| Crystal | Symmetry | Functional | Remark | Result |
|---|---|---|---|---|
| La₄S₂TeSeH₄ | C2/m, #12 | PET-MAD-S 1.6 (machine-learned potential) | - | unit cell volume (Z = 2) 475.9 Å³; volume per atom 19.83 Å³ |
| Cu₂Cr₃GaO₈ | R3̄m, #166 | PBE+U | - | volume of the conventional unit cell (hexagonal axes, Z = 3) 453.6 Å³ |
| BaSrCa2Te8 | P422 | GGA-PBEsol | - | volume of the conventional unit cell 391.6 Å³; number of formula units Z 1 |
| Li₂Fe₄O₇ | P2₁, #4 | r2SCAN+U | - | volume of the conventional unit cell 323.7 Å³; number of atoms in the cell 26 |
| molybdic anhydride (MoO₃) | Ama2, #40 | PBE+D3(BJ) | - | unit-cell volume 248.5 Å³; number of atoms in the cell 16 |
| MnPtSb | F-43m | MACE-MPA-0 (machine-learned potential) | - | unit cell volume 244.3 Å³; number of formula units Z 4 |
| MoNiSi | F-43m | GGA-PBEsol | - | conventional cell volume (Z = 4) 170.0 Å³ |
| Cs₂InBiCl₆ | P4/mmm, #123 | MACE-MPA-0 (machine-learned potential) | - | unit cell volume (10 atoms) 366.5 Å³ |
| PbZrO3 | P4mm | GGA-PBEsol | - | conventional cell volume 71.65 Å³; number of atoms in the cell 5; volume per atom 14.33 Å³ |
| CoIn2 | I4/mcm | GGA-PBEsol | - | unit cell volume 219.1 Å³; number of formula units Z 4; volume per atom 18.26 Å³ |
| Mo₂Co₃RhCu₂ | C222, #21 | r2SCAN+rVV10 | - | unit-cell volume (16 atoms) 192.9 Å³ |
| Ir8Mg5CdSi2 | Amm2 | HSE | - | conventional cell volume 453.5 Å³; number of formula units Z 2 |
| tricopper phosphide (Cu₃P) | P6₃22, #182 | GGA-PBEsol | - | unit cell volume (Z = 2) 108.9 Å³ |
| Ni5Au | Cmmm | HSE | doubtful: the cell isn't fully relaxed | conventional cell volume (Z = 2) 148.9 Å³ |
| Ca₃PCl₃ | Pm3̄m, #221 | LAK | - | unit-cell volume 185.3 Å³; number of atoms in the cell 7 |
| bcc hafnium metal | - | GGA-PBE | - | unit cell volume 44.57 Å³; number of atoms in the cell 2 |